First-principles data

Task: estimate the r²SCAN result for Zr4NiRu (#97).
Answer: mean interband ε2 from 800 to 2500 nm 53